First-principles data

PBE0 predicts that FeTe2O5Br in P21/c has a total moment μ_tot of 0.00 μB per formula unit.
LDA gives Sc2CoAg in P4/mmm (remark: doubtful) a net moment per formula unit of 0.25 μB.
r2SCAN gives Ni2Sn in P63/mmc a magnetic moment of 0.00 μB/formula unit.
MS-B86bl gives RbCrSe2 in R3m a net magnetic moment of 3.0 μB per formula unit.
r2SCAN+U predicts that AlGeTaO6 in P-31c has a magnetic moment of 0.00 μB/formula unit.
HSEsol predicts that Ti2CoIn in F-43m (remark: doubtful; another spin order may be lower) has a net magnetic moment per f.u. of 2.03 μ_B.
r2SCAN gives hexagonal FeInO3 in P63/mmc a net magnetic moment per f.u. of 0.00 μ_B.
rev-vdW-DF2 predicts that MnPSe3 in R-3 (remark: in its own antiferromagnetic order) has a net moment per formula unit of 0.00 μB.